Computed values

* WMoN2 [Pmm2]: r2SCAN cell volume V 40.79 Å³, number of formula units Z 1
* In5PAs4 [I-4]: SevenNet-0 (machine-learned potential) cell volume V (20 atoms) 576.9 Å³
* NaGeN [P63mc]: PBEsol cell volume V 84.83 Å³, number of atoms in the cell 6
* Li2CuPS4 [I-4]: HSE06 cell volume V (Z = 2) 300.9 Å³
* Ba3ZnCd2 [P-3m1]: PET-OMAD-S (machine-learned potential) cell volume V (Z = 1) 207.7 Å³
* Sr2SnPbO6 [P4mm]: SevenNet-0 (machine-learned potential) cell volume V (Z = 1) 149.9 Å³, volume per atom 14.99 Å³
* Ga3Al2N5 [I-4m2]: PBEsol cell volume V 220.1 Å³, number of atoms in the cell 20
* ZnAl2SnSb4 [I-42m]: PBEsol cell volume V (Z = 2) 481.3 Å³
* φ-AgIn2: PBE cell volume V (Z = 4) 284.9 Å³
* AuAlSe2 [R3m]: PBEsol cell volume V (hexagonal axes, Z = 3) 297.7 Å³
* TaVN2 [P321]: HSEsol+SOC cell volume V (Z = 3) 120.5 Å³
* Co3Ni3Ge2Si4 [Pm]: BEEF-vdW cell volume V (Z = 1) 145.0 Å³
* Zr2AlC MAX phase [P63/mmc]: LDA cell volume V 133.3 Å³, number of atoms in the cell 8
* Ti3W2C4N [R-3m]: r2SCAN cell volume V (hexagonal axes) 300.0 Å³, number of atoms in the cell 30
* V2C [Pbcn]: revTPSS cell volume V 128.8 Å³, number of atoms in the cell 12
* rubidium auride oxide (Rb3AuO) [R-3c]: r2SCAN cell volume V (hexagonal axes) 998.4 Å³, number of atoms in the cell 30